HfRuRh2B (space group P4/mmm) was studied in r2SCAN, where its 5d-projected local density of states at the Fermi level per eV per hafnium atom equals 0.059, its 4d-projected local density of states at the Fermi level per eV per ruthenium atom equals 1.00, its 4d-projected local density of states at the Fermi level per eV per rhodium atom equals 0.95 and its 2p-projected local density of states at the Fermi level per eV per boron atom equals 0.033.

CoNi2Rh (space group Ama2) was studied in r2SCAN, where its 3d-projected local density of states at the Fermi level per eV per cobalt atom equals 0.78, its 3d-projected local density of states at the Fermi level per eV per nickel atom equals 0.98 and its 4d-projected local density of states at the Fermi level per eV per rhodium atom equals 0.65.

La2CoSn2 (space group C2/m) was studied in r2SCAN, where its 5d-projected local density of states at the Fermi level per eV per lanthanum atom equals 0.33, its 4f-projected local density of states at the Fermi level per eV per lanthanum atom equals 0.044, its 3d-projected local density of states at the Fermi level per eV per cobalt atom equals 0.40, its 5s-projected local density of states at the Fermi level per eV per tin atom equals 0.008 and its 5p-projected local density of states at the Fermi level per eV per tin atom equals 0.18.

La2PtAg (space group P4/mmm) was studied in r2SCAN, where its 5d-projected local density of states at the Fermi level per eV per lanthanum atom equals 1.24, its 4f-projected local density of states at the Fermi level per eV per lanthanum atom equals 0.15, its 5d-projected local density of states at the Fermi level per eV per platinum atom equals 0.28 and its 4d-projected local density of states at the Fermi level per eV per silver atom equals 0.082.

EuRu2Ge2 (space group I4/mmm) was studied in r2SCAN, where its 5d-projected local density of states at the Fermi level per eV per europium atom equals 0.36, its 4f-projected local density of states at the Fermi level per eV per europium atom equals 1.45, its 4d-projected local density of states at the Fermi level per eV per ruthenium atom equals 0.66, its 4s-projected local density of states at the Fermi level per eV per germanium atom equals 0.029 and its 4p-projected local density of states at the Fermi level per eV per germanium atom equals 0.18.

Within r2SCAN, Ni2Rh4Zn (space group C2/m) is found to have a 3d-projected local density of states at the Fermi level per eV per nickel atom of 0.95, a 4d-projected local density of states at the Fermi level per eV per rhodium atom of 1.12 and a 3d-projected local density of states at the Fermi level per eV per zinc atom of 0.020.

D022-MgAl3 (space group I4/mmm) was studied in r2SCAN, where its 3p-projected local density of states at the Fermi level per eV per aluminum atom equals 0.30.

Within r2SCAN, FeCo3 (space group Fm-3m) is found to have a 3d-projected local density of states at the Fermi level per eV per iron atom of 0.59 and a 3d-projected local density of states at the Fermi level per eV per cobalt atom of 0.85.

Within r2SCAN, Ca2Rh2Sn3 (space group C2/m) is found to have a 3d-projected local density of states at the Fermi level per eV per calcium atom of 0.29, a 4d-projected local density of states at the Fermi level per eV per rhodium atom of 0.52, a 5s-projected local density of states at the Fermi level per eV per tin atom of 0.049 and a 5p-projected local density of states at the Fermi level per eV per tin atom of 0.36.

Sc2ZrInB (space group P4/mmm) was studied in r2SCAN, where its 3d-projected local density of states at the Fermi level per eV per scandium atom equals 0.26, its 4d-projected local density of states at the Fermi level per eV per zirconium atom equals 0.37, its 5s-projected local density of states at the Fermi level per eV per indium atom equals 0.002, its 5p-projected local density of states at the Fermi level per eV per indium atom equals 0.068 and its 2p-projected local density of states at the Fermi level per eV per boron atom equals 0.21.

Within r2SCAN, Pd3AuSn6 (space group R-3m) is found to have a 4d-projected local density of states at the Fermi level per eV per palladium atom of 0.18, a 5d-projected local density of states at the Fermi level per eV per gold atom of 0.10, a 5s-projected local density of states at the Fermi level per eV per tin atom of 0.087 and a 5p-projected local density of states at the Fermi level per eV per tin atom of 0.33.

VNi4Pt (space group F-43m) was studied in r2SCAN, where its 3d-projected local density of states at the Fermi level per eV per vanadium atom equals 0.79, its 3d-projected local density of states at the Fermi level per eV per nickel atom equals 0.54 and its 5d-projected local density of states at the Fermi level per eV per platinum atom equals 0.24.

Within r2SCAN, Mg3Pd4Zn4 (space group I4/mmm) is found to have a 4d-projected local density of states at the Fermi level per eV per palladium atom of 0.18 and a 3d-projected local density of states at the Fermi level per eV per zinc atom of 0.006.

Within r2SCAN, La4PdPt2 (space group C2/m) is found to have a 5d-projected local density of states at the Fermi level per eV per lanthanum atom of 0.72, a 4f-projected local density of states at the Fermi level per eV per lanthanum atom of 0.077, a 4d-projected local density of states at the Fermi level per eV per palladium atom of 0.079 and a 5d-projected local density of states at the Fermi level per eV per platinum atom of 0.055.

Within r2SCAN, VPd6Ag (space group P4/mmm) is found to have a 3d-projected local density of states at the Fermi level per eV per vanadium atom of 1.31, a 4d-projected local density of states at the Fermi level per eV per palladium atom of 0.90 and a 4d-projected local density of states at the Fermi level per eV per silver atom of 0.13.

Within r²SCAN+rVV10, YbCmSe3 (space group Cmcm) is found to have a 5d-projected local density of states at the Fermi level per eV per ytterbium atom of 0.041, a 4f-projected local density of states at the Fermi level per eV per ytterbium atom of 2.23, a Cm 6d partial density of states at the Fermi level per eV per Cm atom of 0.031, a Cm 5f partial density of states at the Fermi level per eV per Cm atom of 0.032 and a 4p-projected local density of states at the Fermi level per eV per selenium atom of 0.25.